Calculated properties

Sr2Ca2BiSbO in I4mm / r2SCAN+rVV10 and r2SCAN / averaged LO-phonon energy E$_{LO}$: 26 meV
Tm$_3$ScV$_4$Ge$_4$ in #99 / r2SCAN / atomic volume: 19.2 Å3/atom
CaY$_2$ZrO$_6$ in #146 / r2SCAN shifted to the HSE06 gap / direct-transition absorption onset at α = 1 × 10⁴ cm⁻¹: 6.36 eV / theoretical absorption threshold measured from the band-gap energy: 0.13 eV / direct-transition absorption onset at α = 10 × 10⁴ cm⁻¹: 6.40 eV / direct optical absorption coefficient α at λ = 589 nm: 0.00 per μm / ideal solar cell efficiency for a 0.5 μm thick absorber with direct absorption only: 0.0 %
Ti4NbNi3Ge4 in Pm, Pd substituting for Ni (3-fold site), 1 in 6 / PBEsol / energy of substitution: -0.23 eV